Calculated properties

According to G0W0 from r2SCAN, with spin-orbit coupling where it matters, averaged at 300 K, over all directions, KAg₂AsO₄ in I-42m, tetragonal has an average electron effective mass (G0W0) of 0.311 m₀.